Simulation summary

## Zr₇C₆O₂ (P3̄m1, trigonal)
r2SCAN meta-GGA results
unit-cell volume (15 atoms): 201.8 Å³

## MgZn₂InGaO₆ (Pm, monoclinic)
DFT-LDA results
cell volume V: 255.2 Å³
number of atoms in the cell: 22

## ordered Hf₀.₅Ti₀.₅NiW (Imm2, orthorhombic)
HSE06 hybrid DFT results
volume of the conventional unit cell: 184.4 Å³
number of atoms in the cell: 12

## TiAs₂O₆F₂ (P3̄m1, trigonal)
DFT-LDA results
remark: doubtful: it relaxed to a cell whose proportions differ from the given one's by over 8%
cell volume: 138.6 Å³
number of atoms in the cell: 11

## Ca₃Ag₂Ga₂ (Pbcm, orthorhombic)
r2SCAN meta-GGA results
unit-cell volume (Z = 4): 676.2 Å³

## La₃Ni₂Sn₇ (Cmmm, orthorhombic)
DFT (PBE) results
unit cell volume: 602.2 Å³
number of atoms in the cell: 24

## CsRh₂As₂ (I4/mmm, tetragonal)
r2SCAN meta-GGA results
unit-cell volume: 241.0 Å³
number of atoms in the cell: 10

## W₃Mo₂Re₂C₇ (C2, monoclinic)
DFT (PBE) results
cell volume V (28 atoms): 289.2 Å³

## BaCa₂Cu₂Ge₂ (R3̄m, rhombohedral)
r2SCAN meta-GGA results
volume of the unit cell (hexagonal axes, 21 atoms): 517.0 Å³

## Ag(BF₄)F₂ (C2/m, monoclinic)
r2SCAN+rVV10 results
volume of the unit cell: 405.4 Å³
number of formula units Z: 4

## SrNb₂O₄ (Pbcm, orthorhombic)
r2SCAN+rVV10 results
unit cell volume: 372.1 Å³
number of atoms in the cell: 28

## BaLa2Zn2 (Cmmm)
HSE06 hybrid DFT results
cell volume (Z = 2): 344.8 Å³

## KPbNbTcO6 (F-43m)
r2SCAN meta-GGA results
unit cell volume: 507.6 Å³
number of formula units Z: 4

## ordered In₀.₈Ga₀.₂P (Imm2, orthorhombic)
r2SCAN meta-GGA results
unit-cell volume: 491.6 Å³
number of atoms in the cell: 20
volume per atom: 24.58 Å³

## Nb3Pd2Te (I4/mmm)
r2SCAN meta-GGA results
unit cell volume: 484.1 Å³
number of atoms in the cell: 24

## ZnCo2O4 (Fd-3m)
PBE+D3 results
unit cell volume (Z = 8): 532.6 Å³

## SrPbHf₂O₆ (P4/mmm, tetragonal)
DFT (PBE) results
volume of the conventional unit cell (Z = 1): 143.7 Å³

## Co4Pd3 (I4/mmm)
DFT (PBEsol) results
conventional cell volume (Z = 2): 172.2 Å³

## Sc5MgSi (C2/m)
r2SCAN meta-GGA results
conventional cell volume: 2528 Å³
number of formula units Z: 16
volume per atom: 22.57 Å³

## LiBiO₃ (R3̄c, rhombohedral)
SevenNet-0 (machine-learned potential) results
volume of the conventional unit cell (hexagonal axes): 380.6 Å³
number of atoms in the cell: 30

## C6H6Br2N2O (P-1)
MACE-MPA-0+D3(BJ) (machine-learned potential) results
remark: doubtful: it relaxed to a cell whose proportions differ from the given one's by over 8%
cell volume V (34 atoms): 437.0 Å³
volume per atom: 12.85 Å³

## CdLaZnIn₂ (I4mm, tetragonal)
r2SCAN+rVV10 results
volume of the conventional unit cell: 239.9 Å³
number of atoms in the cell: 10

## C₈H₈CdN₄S₂ (C2/c, monoclinic)
r2SCAN+rVV10 results
unit-cell volume: 1086 Å³
number of formula units Z: 4

## ordered Na₀.₅Li₀.₅Cl (Amm2, orthorhombic)
DFT (PBEsol) results
conventional cell volume (8 atoms): 187.9 Å³